1. SnMgAg₂Se₄ (Pc, No. 7), temperature: 300, bands: hse06, carriers: holes, doping: 19: AMSET without the carriers' screening of phonons (r2SCAN's bands fitted to HSE06's, with spin-orbit coupling) mobility of holes at 300 K by AMSET 22 cm²/(V s), mobility of holes at 300 K by AMSET along the second-best axis 16 cm²/(V s), share of polar phonons in the pure crystal's scattering of holes at 300 K 93 %, rate at which polar phonons scatter holes in the pure crystal at 300 K 78.5 per ps, mobility with 10¹⁹ holes per cm³ at 300 K by AMSET 15 cm²/(V s), conductivity with 10¹⁹ holes per cm³ at 300 K by AMSET 24 S/cm